Simulation summary

formula; space group; functional; result
Pb5HgO6; No. 12; PBEsol; "unit cell volume 412.1 Å³; number of atoms in the cell 24"
Mg3ZnO4; Pmmm; r²SCAN+rVV10; "unit-cell volume (8 atoms) 74.48 Å³; volume per atom 9.310 Å³"
Hg2SnSe4; I-4; r²SCAN+rVV10; "conventional cell volume (14 atoms) 393.7 Å³; volume per atom 28.12 Å³"
CuAgO; No. 67; PBE; "unit cell volume 190.1 Å³; number of formula units Z 4"
LaGa6Zn; No. 123; optB88-vdW; "cell volume 164.3 Å³; number of formula units Z 1"
Na3Li3Sb2; P3m1; RPBE; "conventional cell volume 209.6 Å³; number of formula units Z 1"
TiSnPtSe6; P312; optB88-vdW; "unit-cell volume 225.1 Å³; number of formula units Z 1; volume per atom 25.01 Å³"
CrRuAl3; No. 221; r2SCAN; "unit cell volume (15 atoms) 217.1 Å³; volume per atom 14.47 Å³"
Ta8Ru; No. 139; r²SCAN+rVV10; "conventional cell volume (18 atoms) 311.2 Å³; volume per atom 17.29 Å³"
BaAg2Al3; No. 191; r2SCAN; "unit cell volume 128.9 Å³; number of formula units Z 1"
RhNi6Au; P4/mmm; PET-OMat-S (machine-learned potential); cell volume V (8 atoms) 97.37 Å³
SnPtS2Te2; No. 156; HSE06+D3(BJ); "volume of the conventional unit cell (Z = 1) 140.1 Å³; volume per atom 23.35 Å³"